Calculated properties

ReMnB4 in Pmmn / DFT-r2SCAN / largest atom-resolved magnetic moment: 1.27 μB / magnetic polarization J: 0.00 T / magnitude of the spin polarization at the Fermi level: 0.00 % / energetic preference for ferromagnetism over the lowest-lying alternative ordering: -45 meV per magnetic atom
tetragonal Ba₈Mn₄Ta₂Sb₂O₂₃ in No. 119 / DFT-r2SCAN / largest atom-resolved magnetic moment: 3.78 μB / magnetic polarization J: 0.00 T / magnitude of the spin polarization at the Fermi level: 0.00 % / energetic preference for ferromagnetism over the lowest-lying alternative ordering: -6.5 meV per magnetic atom